Be$_3$CdS$_4$ in #215 was studied in PET-MAD-S 1.6 (machine-learned potential), where its unit-cell volume equals 135.6 Å³ and its number of atoms in the cell equals 8.

MgZnO2 in Pm was studied in PET-OMAD-S (machine-learned potential), where its cell volume V equals 189.8 Å³, its number of atoms in the cell equals 16 and its volume per atom equals 11.87 Å³.

Within r²SCAN, LiSrH2Br in P4mm is found to have a cell volume V (Z = 1) of 97.25 Å³.

MgBeZn$_2$Te$_4$ in #156 was studied in HSE, where its unit cell volume equals 227.3 Å³ and its number of formula units Z equals 1.

Within GGA-PBE, LiAlO$_2$ in #166 is found to have a cell volume (hexagonal axes) of 119.9 Å³ and a number of formula units Z of 3.

NiAs-type SnCu in #194 was studied in PET-OMAD-S (machine-learned potential), where its unit-cell volume equals 72.98 Å³ and its number of formula units Z equals 2.

Sn4SSeTe2 in R-3m was studied in B3LYP+SOC, where its unit cell volume (hexagonal axes) equals 744.5 Å³ and its number of formula units Z equals 3.

Li₂TiWF₁₂ in R3̄m was studied in PET-MAD-S 1.6+D3(BJ) (machine-learned potential), where its unit cell volume (hexagonal axes, Z = 3) equals 734.5 Å³.

Within GGA-PBE, Sr2ZrTiO6 in I4/m is found to have a unit cell volume of 264.3 Å³, a number of formula units Z of 2 and a volume per atom of 13.22 Å³.

InGaPAs in #156 was studied in GGA-PBE, where its unit cell volume equals 100.4 Å³ and its number of atoms in the cell equals 4.

Sm$_3$Co$_2$Ge$_3$ in #63 was studied in r²SCAN, where its cell volume equals 643.8 Å³ and its number of formula units Z equals 4.

Within r²SCAN+D3(BJ)-ATM+SOC, TaPd in P4/mmm is found to have a cell volume V (2 atoms) of 31.85 Å³.

Within r²SCAN, Ta$_2$VB$_6$ in #166 is found to have a unit cell volume (hexagonal axes, 27 atoms) of 236.7 Å³.

Ti2Al3Pt3 in R-3m was studied in GGA-PBEsol, where its unit cell volume (hexagonal axes, 48 atoms) equals 721.9 Å³.

BiAlO$_3$ in #12 was studied in MACE-MPA-0 (machine-learned potential), where its volume of the conventional unit cell (Z = 4) equals 262.7 Å³.

Within GFN1-xTB (tight binding), TaNbW$_2$Se$_8$ in #25 is found to have a conventional cell volume of 221.5 Å³, a number of formula units Z of 1 and a volume per atom of 18.46 Å³.